DFT results

When ZnO (I4/m) is calculated with MS1, the cell volume is 229.0 Å³ and the number of formula units Z is 8.
We ran r2SCAN meta-GGA on ScY$_5$O$_9$ (Cm) and found that its cell volume (30 atoms) is 399.6 Å³.
We ran DFT-LDA on cadmium sulphate (CdSO4) (Cmcm) and found that its cell volume is 302.1 Å³ and its number of atoms in the cell is 24.
We ran DFT (PBEsol) on cubic TiS$_2$ and found that its cell volume (Z = 16) is 888.9 Å³.
We ran r2SCAN+SOC on RhRu$_2$ (P6$_3$/mmc) and found that its cell volume is 81.50 Å³ and its number of atoms in the cell is 6.
When Pd$_3$SrO$_6$ (Cmmm) is calculated with r2SCAN+rVV10, the cell volume is 240.2 Å³, the number of formula units Z is 2 and the volume per atom is 12.01 Å³.
When Sn$_2$In (I4/mmm) is calculated with AM05 (remark: doubtful: it relaxed to a cell whose proportions differ from the given one's by over 8%), the cell volume (6 atoms) is 160.1 Å³.
When V$_6$Fe$_4$Ca$_3$O$_{24}$ (P$\bar{1}$) is calculated with r2SCAN meta-GGA, the cell volume (Z = 1) is 493.2 Å³.
When FeNi$_3$ (C2/m) is calculated with DFT (PBE), the cell volume (Z = 2) is 88.88 Å³.
When BaPoO$_3$ (P2$_1$/m) is calculated with r2SCAN meta-GGA, the cell volume (10 atoms) is 192.4 Å³.
We ran DFT (PBEsol) on PtIrCa$_2$O$_6$ (P$\bar{3}$m1) and found that its cell volume (Z = 1) is 129.0 Å³ and its volume per atom is 12.90 Å³.
When NbCu$_3$Se$_4$ (I$\bar{4}$2m) is calculated with vdW-DF-cx, the cell volume (Z = 2) is 334.4 Å³.